Computed values

NaAg₅F₈ [C2] | r2SCAN shifted to the HSE06 gap | calculated excess of the optical onset over the energy gap 0.11 eV | lowest photon energy with direct absorption coefficient α_dir ≥ 10 μm⁻¹ 1.71 eV | photovoltaic efficiency limit of a 0.5 μm film from direct optical transitions 26.7 %
B2 RuAl [Pm3̄m], Sb-for-Al substitution, 25% Sb-doped | r2SCAN | D(E) averaged from about 0.4 eV below to about 0.4 eV above EF 0.439 states/eV per atom
ScPd2Si [Cmcm] | r2SCAN | magnitude of e²qQ/h at the Pd site 95.6 MHz | highest pure quadrupole resonance frequency of palladium 27.9 MHz | main component Vzz of the EFG tensor at Si -1.06 ×10²¹ V/m² | EFG asymmetry (Si) 0.96
Sr₄SnSbO [Cmcm] | r2SCAN+rVV10 | mean Bader basin volume V_Bader of Sr 20.8 Å3 | mean Bader basin volume V_Bader of Sn 57.7 Å3 | mean Bader basin volume V_Bader of Sb 56.5 Å3 | mean Bader basin volume V_Bader of O 17.3 Å3
Cu₄Ag₃Au₂ [C2/m] | r2SCAN | volume per atom 15 Å³/atom
YPd₈Pt₄ [I4/mmm] | r2SCAN | shortest Pd–Pt distance 2.63 Å | shortest Y–Pd distance 3.12 Å
FeSnSbO₆ [P3̄1c] | r2SCAN + spin-orbit coupling | MAE per unit volume -0.30 MJ/m³ | magnetocrystalline energy -0.19 meV per magnetic atom
ordered Mg₀.₅Zn₀.₅Ag [Fm3̄m] | r2SCAN (remark: without LO-TO splitting) | maximum zone-center phonon frequency (no LO-TO splitting) 242 cm-1
Ti2RhIrSb2 [Pm] | HSE06 | calculated smallest direct gap 1.59 eV | calculated fundamental gap including spin–orbit effects 1.52 eV | calculated lowest direct bandgap including spin-orbit interaction 1.52 eV
CuPtCl₄ [C2/c] | r2SCAN+U+rVV10 | net spin moment 0.0 μ_B/atom
SrMg2Ag3 [P6/mmm] | r2SCAN | maximum ρλ over the transport axes 16.3 ×10⁻¹⁶ Ω m²
SrZnCr(PO₄)₂ [P1̄] | r2SCAN+U | volume per atom 12 Å³/atom